Calculated properties

Within DFT-LDA, Bi substituting for Te in a sheet of Te2As2Se (1 in 24) (remark: doubtful: the cells may differ in a second way, such as a distortion that only some of them made, so their differences needn't come from the stated change) is found to have a calculated largest energy gap near the Fermi level of 0.682 eV.